Calculated properties

Na3SrW4O7N5 (P1)
functional: r²SCAN
static dielectric constant: 55.6